Calculated properties

Task: estimate the r2SCAN with spin–orbit coupling result for Ca2(CO3)F2 (No. 60).
Answer: valence spin splitting 0.00 meV, valence spin splitting coefficient α 0.00 eV Å, conduction spin splitting 0.00 meV and conduction spin splitting coefficient α 0.00 eV Å

Q: What does r2SCAN with spin–orbit coupling give for CsBaSb (No. 194)?
A: The valence spin splitting is 0.00 meV, the valence spin splitting coefficient α is 0.00 eV Å, the conduction spin splitting is 0.00 meV and the conduction spin splitting coefficient α is 0.00 eV Å.

Task: estimate the r2SCAN with spin–orbit coupling result for CuAl2AsSe2 (No. 119).
Answer: valence spin splitting 0.00 meV, valence spin splitting coefficient α 0.06 eV Å and conduction spin splitting 0.00 meV

Task: estimate the r2SCAN with spin–orbit coupling result for LiCd4Ge5O14(OH) (No. 2).
Answer: valence spin splitting 0.00 meV, valence spin splitting coefficient α 0.00 eV Å, conduction spin splitting 0.00 meV and conduction spin splitting coefficient α 0.00 eV Å

Q: What does r2SCAN with spin–orbit coupling give for Li6NBr3 (P21/c)?
A: The valence spin splitting is 0.00 meV, the valence spin splitting coefficient α is 0.00 eV Å, the conduction spin splitting is 0.00 meV and the conduction spin splitting coefficient α is 0.00 eV Å.

Task: estimate the r2SCAN with spin–orbit coupling result for MgAl2TeO6 (No. 15).
Answer: valence spin splitting 0.00 meV, valence spin splitting coefficient α 0.00 eV Å, conduction spin splitting 0.00 meV and conduction spin splitting coefficient α 0.00 eV Å

Q: What does r2SCAN with spin–orbit coupling give for (C4H8N10)Cl2·2H2O (P-1)?
A: The valence spin splitting is 0.00 meV, the valence spin splitting coefficient α is 0.00 eV Å, the conduction spin splitting is 0.00 meV and the conduction spin splitting coefficient α is 0.00 eV Å.

Task: estimate the r2SCAN with spin–orbit coupling result for TlInSnBr6 (No. 149).
Answer: valence spin splitting 33 meV, valence spin splitting coefficient α 0.22 eV Å and conduction spin splitting 150 meV

Q: What does r2SCAN with spin–orbit coupling give for CsGa(SO4)2 (No. 147)?
A: The valence spin splitting is 0.00 meV, the valence spin splitting coefficient α is 0.00 eV Å, the conduction spin splitting is 0.00 meV and the conduction spin splitting coefficient α is 0.00 eV Å.

Task: estimate the r2SCAN with spin–orbit coupling result for InP3O9 (No. 9).
Answer: valence spin splitting 0.00 meV and conduction spin splitting 0.00 meV

Q: What does r2SCAN with spin–orbit coupling give for MgHfCl6 (No. 163)?
A: The valence spin splitting is 0.00 meV, the valence spin splitting coefficient α is 0.00 eV Å, the conduction spin splitting is 0.00 meV and the conduction spin splitting coefficient α is 0.00 eV Å.

Q: What does r2SCAN with spin–orbit coupling give for C5H4BrClCuN (No. 14)?
A: The valence spin splitting is 0.00 meV, the valence spin splitting coefficient α is 0.00 eV Å, the conduction spin splitting is 0.00 meV and the conduction spin splitting coefficient α is 0.00 eV Å.